[DFT (PBEsol)] SbGaS2Te (No. 44): unit cell volume = 584.9 Å³, number of atoms in the cell = 20
[r²SCAN+U] MnFeIn2O6 (No. 157): unit cell volume = 351.3 Å³, number of formula units Z = 3
[DFT-LDA] rock-salt YbSe (Fm-3m): unit cell volume (8 atoms) = 180.3 Å³
[revPBE] TaNbP2 (No. 156): unit cell volume = 79.59 Å³, number of formula units Z = 1
[r²SCAN+U] gamma-iron orthosilicate (No. 227): unit cell volume = 561.7 Å³, number of formula units Z = 8
[r²SCAN+U] NaGdFe2Ti4O12 (P42mc): unit cell volume (Z = 2) = 426.8 Å³, volume per atom = 10.67 Å³
[r2SCAN meta-GGA] Tl2PdF4 (No. 12): unit cell volume = 267.4 Å³, number of formula units Z = 2
[PET-OMat-S (machine-learned potential)] Ga5Al5C6N2 (No. 156): unit cell volume = 215.3 Å³, number of formula units Z = 1
[r2SCAN meta-GGA] CuIn4AlTe8 (No. 111): unit cell volume = 478.3 Å³, number of atoms in the cell = 14
[SCAN] Ru (ruthenium) (No. 225): unit cell volume = 52.67 Å³, number of atoms in the cell = 4, volume per atom = 13.17 Å³
[r2SCAN meta-GGA] NaLiNb2S4 (No. 164): unit cell volume (8 atoms) = 134.9 Å³, volume per atom = 16.86 Å³
[r²SCAN+rVV10] Sr2HfSnO6 (No. 225): unit cell volume (Z = 4) = 542.0 Å³
[r2SCAN meta-GGA] Ca2Zn2As3 (No. 12): unit cell volume (Z = 4) = 607.0 Å³
[r²SCAN+rVV10] K3HTe (Pm-3m): unit cell volume (5 atoms) = 148.2 Å³
[DFT (PBEsol)] CdHgZn2Se3Te (No. 1): unit cell volume = 212.2 Å³, number of formula units Z = 1
[DFT (PBEsol)] Mg4ZnSn (No. 123): unit cell volume (6 atoms) = 142.5 Å³